When Ba2AgP (space group R3m) is calculated with TPSS (remark: doubtful: it includes the strain energy of another functional's geometry), the formation energy per atom is -0.66 eV/atom.
When Rb2AgVSe4 (space group Fddd) (at T = 300 K) is calculated with r2SCAN+rVV10, the frequency ω at which the normalized cumulative κ_L of 100 nm grains reaches 50% is 27 cm-1 and the frequency ω at which the normalized cumulative κ_L of 100 nm grains reaches 90% is 88 cm-1.
When VMnAl (space group P4/nmm) is calculated with r²SCAN (remark: The state that began with all its spins parallel has lost its moments, and lies 29 meV per spin above this order in r2SCAN, which is far less than parallel spins do in the model. So its spins don't follow the model, and none of these values can be relied on), the site-averaged V spin moment (incl. induced contributions) is 1.79 μ_B and the site-averaged Mn spin moment (incl. induced contributions) is 2.72 μ_B.
We ran r2SCAN+U on ZnCr2TiO6 (space group R3) and found that its modulus of elasticity in shear is 93.7 GPa, its elastic modulus (E) is 245 GPa, its Poisson ratio is 0.31, its density ρ is 5.19 g/cm³, its hydrostatic bulk modulus is 211 GPa and its universal elastic anisotropy index is 0.05.
When TiAgSn (space group P63/mmc) is calculated with r²SCAN, the ħω_p (intraband, unscreened) is 2.04 eV, the ħω of the lowest plasmon is 13.79 eV, the percentage of solar radiation absorbed by an opaque slab is 47 %, the T_lum (film thickness 10 nm) is 27 % and the average interband contribution to Im(ε) in the 800–2500 nm range is 34.
We ran r2SCAN+rVV10 on GeTe2 (space group I-42d) and found that its minimum Ge–Te interatomic distance is 2.60 angstrom.
We ran r²SCAN on TiBe6 (space group I4/mmm) and found that its modulus of elasticity in shear is 102 GPa and its elastic modulus (E) is 240 GPa.
When Ti3Ta3Si4 (space group Amm2) is calculated with PET-OMAD-S (machine-learned potential), the minimum optical phonon frequency ω_min at the Γ point (imaginary modes negative) is 98.58 cm-1.
When Tl2MgFCl3 (space group Immm) is calculated with CHGNet 0.3.0 (machine-learned potential), the isotropic shear modulus μ (Hill approximation) is 4.52 GPa, the Hill Young's modulus E_H is 12.54 GPa, the VRH Poisson's ratio is 0.388, the polycrystalline longitudinal sound velocity is 2.182 km/s, the speed of sound (shear waves, polycrystal) is 0.935 km/s and the Debye temperature (elastic) is 106.7 K.
We ran r2SCAN+rVV10 on Pt (111) deposited on HfO2 (101) (tetragonal zirconia structure) and found that its interlayer distance at the interface is 2.05 angstrom.
We ran HSE06 + spin-orbit coupling on YAgSe2 (space group P-421m) and found that its Seebeck coefficient at zero doping and 900 K with 1/τ(E) ∝ DOS(E) is -214 μV K⁻¹.
We ran HSE06 + spin-orbit coupling on Cu2HgSiTe3Se (space group Cm) and found that its Seebeck coefficient at zero doping and 300 K with 1/τ(E) ∝ DOS(E) is -655 μV K⁻¹, its Seebeck coefficient at zero doping and 600 K with 1/τ(E) ∝ DOS(E) is -425 μV K⁻¹ and its Seebeck coefficient at zero doping and 900 K with 1/τ(E) ∝ DOS(E) is -319 μV K⁻¹.
We ran r2SCAN+rVV10 on two-layer Ga2Te5 and found that its normal stiffness per unit area is 38.7 GPa/nm, its tangential stiffness is 16.7 GPa/nm and its interlayer gap between outermost atomic planes is 2.62 angstrom.
When CuSbP2Se6 (space group R-3) is calculated with HSE06, on the structure from r2SCAN+rVV10, the ion-clamped dielectric constant from the HSE06 hybrid functional is 9.08.
When rock salt ScBi (space group Fm-3m) is calculated with GGA-PBEsol, the mean atomic volume is 26.2 Å3/atom.
We ran r²SCAN on PbFCl-type TbOCl (at T = 600 K) and found that its frequency ω at which the normalized cumulative κ_L of 100 nm grains reaches 50% is 106 cm-1 and its frequency ω at which the normalized cumulative κ_L of 100 nm grains reaches 90% is 448 cm-1.
When the (010) surface of NdFeGe2 (space group P21/m) is calculated with r²SCAN, the surface energy γ is 0.90 J m-2.
We ran r²SCAN on Ti2V11Al3 (space group Pm-3m) and found that its maximum on-site magnetic moment is 1.92 μ_B, its magnetic polarization J is 0.00 T and its FM stabilisation energy against the most favourable competing order is -317 meV per magnetic atom.
When CaLa2Cu3 (space group P4/mmm) is calculated with r²SCAN, the volume-specific absorption cross-section σ_abs/V of a small sphere in H₂O (400–700 nm) is 25 μm²/μm³ and the volume-specific absorption cross-section σ_abs/V of a small sphere in H₂O (700–1350 nm) is 7.4 μm²/μm³.
When LiLuSe2 (space group R-3m) is calculated with r2SCAN shifted to the HSE06 gap, the computed absorption threshold measured from the band-gap energy is 1.36 eV, the direct absorption onset at α = 10 μm⁻¹ is 3.91 eV, the α_dir(589 nm) is 0.00 per μm and the photovoltaic efficiency limit of a 0.5 μm film from direct optical transitions is 0.1 %.
We ran HSE06 + spin-orbit coupling on holes in Bi3AsS6 (space group Cmc21) and found that its Seebeck coefficient at room temperature and a carrier concentration of 1e+18 cm⁻³ is 662 μV K⁻¹, its Seebeck coefficient at room temperature and a carrier concentration of 1e+19 cm⁻³ is 464 μV K⁻¹, its Seebeck coefficient at room temperature and a carrier concentration of 1e+20 cm⁻³ is 268 μV K⁻¹ and its Seebeck coefficient at room temperature and a carrier concentration of 1e+21 cm⁻³ is 83 μV K⁻¹.
We ran r²SCAN on Pb4SnS3Se2 (space group I4/mmm) (+2.4% biaxial strain in the (110) plane) and found that its E(ε) − E(0) is 12.41 meV per atom and its mean in-plane stress σ_∥ (positive = tensile) is 2.816 GPa.
We ran SevenNet-l3i5 (machine-learned potential) on ScTiPt2 (space group Pmma) and found that its K_0 is 148 GPa.
We ran r²SCAN on TiCrIrAl (space group F-43m) and found that its g(E_F) is 0.69 per eV per atom.